Computed values

DFT (r2SCAN) predicts that half-Heusler MnPdTe has a C11 of 105 GPa, a C12 of 82.0 GPa and a C44 of 23.2 GPa.
r2SCAN+D3(BJ) gives C11H15CuCl2N2O2 (P1, no. 1) a lowest zone-centre optic mode frequency (negative when imaginary) of 35.36 1/cm.
r2SCAN+rVV10 gives a film of monoclinic Ga2O3(100) on zinc-blende BeTe(110) a work of separation (WoS) of 0.294 J m-2, a smallest cross-interface atomic separation of 1.62 Å and an interface dipole barrier of -0.551 eV.
r2SCAN+rVV10 with HSE06 band edges gives a tetragonal CsN3(101)/orthorhombic ZnGeN2(100) junction a valence-band offset (CsN3 minus ZnGeN2) of -0.25 eV and a conduction-band offset (CsN3 minus ZnGeN2) of 1.88 eV.